| compound | space group | method | result |
|---|---|---|---|
| PtCu | Pmmn | PET-OMat-S (machine-learned potential) | unit cell volume 56.13 Å³; number of formula units Z 2; volume per atom 14.03 Å³ |
| ordered Hf0.5Ti0.5Ge | P21/m | PBEsol | unit cell volume (8 atoms) 134.1 Å³ |